Simulation summary

Compound & Symmetry & Functional & DOS at the Fermi level [per eV per atom] \\
\hline
tetragonal ordered Zr0.5Ti0.5Ag2 & No. 123 & r2SCAN meta-GGA & 0.33 \\
tetragonal LaPtBi2 intermetallic & No. 129 & r2SCAN+rVV10 & 0.71 \\